Simulation summary

compound & symmetry & case & functional & remark & formation energy [eV/atom] & experiment \\
\hline
BaB2C4 & Ama2 & - & r2SCAN & - & -0.30 & - \\
UBN & Cmcm & no spin & r2SCAN & - & -1.12 & - \\
CsCl-type MgLa & - & - & r2SCAN & - & -0.13 & formation enthalpy = -4.3 kcal/mol, or -0.0932 eV/atom (298 K) \\
wurtzite BN & - & - & SevenNet-0 (machine-learned potential) & - & -1.24 & formation enthalpy = -262 kJ/mol (w-BN (wurtzitic), 298 K, derived from measured w-BN to h-BN transformation enthalpy, differential scanning calorimetry) \\
RhOCl & Pmmn & - & r2SCAN+rVV10 & - & -0.85 & - \\
cubic Cs$_6$OS$_2$ & Fm$\bar{3}$m & - & r2SCAN+rVV10 & - & -1.23 & - \\
beta-TeO2 & Pbca & - & r2SCAN+rVV10 & - & -1.11 & formation enthalpy = -323 kJ/mol (orthorhombic) \\
TaWMo2 & P2/m & - & LAK & doubtful: it includes the strain energy of another functional's geometry & -0.07 & - \\
rhombohedral Be$_7$Ca$_2$N$_6$ & R3 & - & r2SCAN & - & -1.15 & - \\
tetragonal Pd$_2$CoNb & I4/mmm & - & r2SCAN & - & -0.23 & - \\
trigonal RhCo$_2$O$_6$ & P$\bar{3}$1m & - & r2SCAN & - & -0.89 & - \\
tetragonal GaAgGeSe$_4$ & I$\bar{4}$ & - & r2SCAN+rVV10 & - & -0.43 & - \\
YbRh2Si2 & I4/mmm & - & PBE & - & -1.03 & - \\
monoclinic YBH$_4$Br$_2$ & C2/m & - & r2SCAN+rVV10 & - & -0.91 & - \\
Ti3Fe3CoAl & Pmm2 & - & r2SCAN & - & -0.32 & - \\
orthorhombic TiGe$_2$ & Cmcm & - & PBE & - & -0.41 & - \\
orthorhombic SiSbH & Cmc2$_1$ & - & r2SCAN+rVV10 & - & 0.10 & - \\
triclinic MoTi$_3$Y$_2$O$_{12}$ & P$\bar{1}$ & - & r2SCAN & - & -3.28 & - \\
trigonal BiMgSrH & P$\bar{3}$m1 & - & PBEsol & - & -0.56 & - \\
monoclinic BiCa$_4$Br$_5$ & C2/m & - & r2SCAN+rVV10 & - & -1.98 & - \\
tetragonal CuSb$_2$Xe$_4$F$_{20}$ & I$\bar{4}$ & - & r2SCAN+rVV10 & - & -1.64 & - \\
triclinic Cr$_2$Li$_3$O$_5$ & P1 & - & r2SCAN+U & - & -2.29 & - \\
tetragonal MoNb$_2$Ge$_2$ & P4/mbm & - & r2SCAN & - & -0.34 & - \\
Ba2MgHg3Bi4 & P-4m2 & - & r2SCAN+rVV10 & - & -0.49 & - \\
rhombohedral Be$_2$RbF$_5$ & R32 & - & r2SCAN & - & -3.42 & - \\
monoclinic AlSrSbTe$_4$ & P2$_1$ & - & r2SCAN & - & -0.73 & - \\
AuCu3-type ScIn3 & Pm-3m & - & PBE & - & -0.31 & - \\
monoclinic CrLaOSe$_2$ & C2/m & - & r2SCAN & - & -2.16 & - \\
trigonal In$_2$TeO$_6$ & P321 & - & HSE06+D3 & - & -1.48 & - \\
trigonal K$_3$H & P$\bar{3}$m1 & - & r2SCAN+rVV10 & - & -0.10 & - \\
half-Heusler FeVSb & - & - & PBEsol & - & -0.27 & - \\
tetragonal WNbSi$_4$ & P4/mmm & - & PBEsol & - & -0.51 & - \\